- Ag2As6In8SbTe3 (space group C2): DFT (r2SCAN) unit-cell volume (40 atoms) 1219 Å³, volume per atom 30.47 Å³
- NbW (space group Cmme): vdW-DF unit-cell volume 139.8 Å³, number of atoms in the cell 8, volume per atom 17.48 Å³